Calculated properties

* I41md NbAs(001) on Pnnm RuSb2(101): r²SCAN+rVV10 with HSE06 band edges (remark: this method failed a lab check: a barrier's change between two metals on one substrate) Schottky barrier Φn 0.14 eV, Schottky barrier Φp 0.38 eV
* PrB6(111) on a Si(111) substrate: r²SCAN+rVV10 with HSE06 band edges (remark: this method failed a lab check: a barrier's change between two metals on one substrate; 4f levels left out) Schottky barrier Φn 0.49 eV, Schottky barrier Φp 0.63 eV
* Si(111)–HfSi interface, with H segregation: r²SCAN with HSE06 band edges (remark: this method failed its lab check) Schottky barrier Φn 0.15 eV, Schottky barrier Φp 0.97 eV
* P63/mmc Ta3AlC2(0001) on P63/mmc WS2(0001): r²SCAN+rVV10 with HSE06 band edges (remark: this method failed a lab check: a barrier's change between two metals on one substrate) Schottky barrier Φn 0.69 eV, Schottky barrier Φp 0.82 eV
* RuAl(100) on an InN(11-20) substrate: r²SCAN+rVV10 with HSE06 band edges (remark: this method failed a lab check: a barrier's change between two metals on one substrate) Schottky barrier Φn -0.885 eV, Schottky barrier Φp 1.57 eV
* Mo(111) on a Ba4Sb2O(001) substrate: r²SCAN+rVV10 with HSE06 band edges (remark: this method failed a lab check: a barrier's change between two metals on one substrate) Schottky barrier Φn 0.0155 eV, Schottky barrier Φp 0.940 eV
* a-B0.7Y0.3O1.5–GaN interface: r²SCAN with hybrid band edges (remark: a learned potential made the glass; this method failed a lab check: barrier for electrons) electron tunneling barrier 3.40 eV
* NiSb(10-11) on a BaWO4(001) substrate: r²SCAN+rVV10 with HSE06 band edges (remark: this method failed a lab check: a barrier's change between two metals on one substrate) Schottky barrier Φn 1.79 eV, Schottky barrier Φp 4.43 eV